Computed values

1L-HfSeS/1L-SnS by r2SCAN+rVV10 → interlayer binding energy 16.6 meV/Å², d_int 3.28 angstrom, interlayer dipole step 0.225 eV
PbI2 on BiOI by r2SCAN+rVV10 → interlayer binding energy 9.38 meV/Å², d_int 3.77 angstrom